Simulation summary

When Ti3RhBa4O12 (space group P3m1, trigonal) is calculated with r²SCAN, the bulk modulus K is 133 GPa.
When the (100) surface of TiHf3Ba4O12 (space group Amm2, orthorhombic) (BaO termination above TiO2, from the bulk band edges) is calculated with HSE06, the valence band maximum below the vacuum level is 4.11 eV.
We ran r²SCAN on AlCuCa (space group Pnma, orthorhombic) and found that its resistivity × MFP, worst axis is 29.2 ×10⁻¹⁶ Ω m².
When Sb2AlNAs2 (space group P3m1, trigonal) is calculated with r²SCAN, the lowest zone-centre optic mode frequency (negative when imaginary) is 16.70 cm^-1.
We ran r2SCAN with HSE06's shift on amorphous Ta2O5–HfO2 (78.6 mol% Ta2O5, 21.4 mol% HfO2) (remark: a learned potential made the glass) and found that its calculated Tauc-plot optical bandgap is 4.666 eV and its refractive index at a wavelength of 633 nm is 2.101.
When NaSCN·2H2O (space group P-1, triclinic) is calculated with r2SCAN+rVV10 shifted to the HSE06 gap, the long-wavelength refractive index is 1.65, the high-frequency relative permittivity is 2.72, the RI at 589 nm is 1.68, the optical birefringence (λ → ∞) is 0.365, the refractive-index anisotropy at 589 nm is 0.405 and the reciprocal dispersive power is 30.
When TiZr3As4 (space group P3m1, trigonal) (at a pressure of 5 GPa) is calculated with PET-OMAD-S (machine-learned potential), the V/N is 18.4 Å³ per atom.
We ran r2SCAN + spin-orbit coupling on CB electrons in MgCu2Se2 (space group R-3m, rhombohedral) (remark: The undoped crystal's own electrons and holes change the coefficient by 10 μV/K or more up to 10¹⁸ per cm³ at 900 K, and the second set's often at heavier doping and lower temperature too. Those values hang on the gap, and on giving electrons and holes the same relaxation time. r2SCAN usually makes a gap too narrow. HSE06 gives these bands a gap of 1.27 eV) and found that its Seebeck coefficient (1e+18 cm⁻³ doping, 900 K) is -304 μV K⁻¹, its Seebeck coefficient (1e+19 cm⁻³ doping, 900 K) is -174 μV K⁻¹ and its Seebeck coefficient (1e+20 cm⁻³ doping, 900 K) is -63 μV K⁻¹.
When Ni2Pt3Co2Fe (space group P4mm, tetragonal) is calculated with SevenNet-0 (machine-learned potential) (remark: without LO-TO splitting), the highest optical phonon frequency at Γ is 256 cm^-1.
When AcLi2RbI6 (space group R-3, rhombohedral) is calculated with r2SCAN+rVV10, the calculated Eg (direct) is 4.46 eV and the bandgap calculated with spin–orbit coupling (SOC) is 3.93 eV.
When monoclinic Ag2CO3 ((010)-plane biaxial strain: +0.75%) is calculated with PET-OMat-S+D3(BJ) (machine-learned potential), the lowest zone-centre optic mode frequency (negative when imaginary) is 16.32 cm^-1.
When amorphous HfO2–La2O3 (90.1 mol% HfO2, 9.9 mol% La2O3) is calculated with r2SCAN with HSE06's shift (remark: a learned potential made the glass), the calculated Tauc-plot optical bandgap is 5.40 eV and the refractive index at a wavelength of 633 nm is 2.091.
We ran r²SCAN on BeCu2GeS4 (space group I-42m, tetragonal) and found that its V/N is 17.2 Å³ per atom.
We ran HSE06 on the point defect La(Sr) in Sr2BaO3 (space group P-3m1, trigonal) (remark: further charges may be stable) and found that its (0/+) donor level above the valence band is 4.14 eV and its (0/+) donor level below the conduction band is 0.01 eV.
When a Hf3Al gate on Al2O3 is calculated with r²SCAN (remark: a learned potential made the glass; this method failed a lab check: effective work function on HfO₂), the eWF is 3.651 eV.
When LaLu4AgS8 (space group R3m) is calculated with PBEsol (remark: without LO-TO splitting), the highest optical phonon frequency at Γ is 341 cm^-1.